r2SCAN meta-GGA gives TiAl2 (space group #139) a magnetic moment of 0.00 μB per formula unit.
r²SCAN+U+rVV10 gives CaCuO2 (space group #63) a magnetic moment of 0.00 μB per formula unit.
r²SCAN+U gives Y2Mn2O7 (space group #227) a magnetic moment of 6.00 μB per formula unit.
HSE06 hybrid DFT predicts that Ag2CdSiSeS3 (space group #7) has a magnetic moment of 0.00 μB per formula unit.
DFT (PBE) predicts that orthorhombic SrRuO3 has a magnetic moment of 1.99 μB per formula unit.
r2SCAN meta-GGA gives TaRuP (space group P-62m) (remark: the magnetic order is undecided) a magnetic moment of 0.28 μB per formula unit.
TM gives ScNbMnFe (space group #131) a magnetic moment of 0.26 μB per formula unit.
r²SCAN+U predicts that Li4Fe3Cr3Sb2O16 (space group #8) (remark: the magnetic order is undecided) has a magnetic moment of 8.00 μB per formula unit.
HSE06+D3 gives CuI (space group #164) a magnetic moment of 0.00 μB per formula unit.
r²SCAN+U predicts that Mg4VO5 (space group #15) has a magnetic moment of 0.00 μB per formula unit.
r²SCAN+D4 predicts that La5Si3 (space group #140) has a magnetic moment of 0.91 μB per formula unit.
r2SCAN meta-GGA gives ZrMnSi (space group Pnma) a magnetic moment of 0.00 μB per formula unit.
PBEsol+U gives MgMnF4 (space group P4/mmm) (remark: another spin order may be lower) a magnetic moment of 5.00 μB per formula unit.
r2SCAN meta-GGA predicts that Li2BiNpSe4 (space group #10) has a magnetic moment of 4.0 μB per formula unit.
r²SCAN+rVV10 predicts that NaC8 (space group #10) has a magnetic moment of 0.00 μB per formula unit.
r2SCAN meta-GGA gives HfTiV2Ge2 (space group I4mm) a magnetic moment of 0.00 μB per formula unit.